formula	symmetry	functional	largest equal-time local moment along one axis in DMFT [Bohr magnetons]	maximum persistent local moment μ_loc (one Cartesian component, paramagnetic DMFT) [Bohr magnetons]	Eg (DMFT, paramagnetic) [eV]
Ni₅O₄(AsO₄)₂	C2/m	r2SCAN+DMFT at 600 K, paramagnetic	1.61	1.41	0.0